Computed values

| Formula | Symmetry | System | Theory | Peak figure of merit with electrons at 600 K for the lattice scaled from 300 K |
|---|---|---|---|---|
| PdBa4P2 | I-42d, #122 | temperature: 300 | derived from AMSET without the carriers' screening of phonons (r2SCAN's bands fitted to HSE06's, with spin-orbit coupling), and from the phonons' Boltzmann equation (r2SCAN+rVV10) | 0.67 |
| SrPt2As2 | P21/c | temperature: 300 | derived from AMSET without the carriers' screening of phonons (r2SCAN's bands fitted to HSE06's, with spin-orbit coupling), and from the phonons' Boltzmann equation (r2SCAN) | 0.45 |